Computed values

crystal	symmetry	method	result
MgMnAu₂	P4/mmm	r²SCAN	imaginary dielectric function ε2 (interband only) at 3 eV 10; imaginary dielectric function ε2 (interband only) at 5 eV 3.8
Sc₈As₃P₃S	R3̄m	r²SCAN	imaginary dielectric function ε2 (interband only) at 0.5 eV 44; imaginary dielectric function ε2 (interband only) at 0.75 eV 20; imaginary dielectric function ε2 (interband only) at 1 eV 11; imaginary dielectric function ε2 (interband only) at 1.25 eV 14; imaginary dielectric function ε2 (interband only) at 1.5 eV 14; imaginary dielectric function ε2 (interband only) at 2 eV 11